DFT results

Calculations on Zn2Ba(110) surface (C2/c) (outermost layer Ba, subsurface Zn) with r2SCAN yield a tensile surface stress averaged over directions of 0.9 N/m. Calculations on Sn3La5(10-10) surface (P63/mcm) (outermost layer Sn, subsurface La) with r2SCAN yield a tensile surface stress averaged over directions of 1.2 N/m. With r2SCAN, we obtain for the (100) surface of Th2Ge (I4/mcm) (ending in Th over Ge) a tensile surface stress averaged over directions of 0.7 N/m. With r2SCAN, we obtain for the (10-11) surface of HfCo6Ge6 (P6/mmm) (ending in half a plane of Hf over Ge) a tensile surface stress averaged over directions of 2.4 N/m.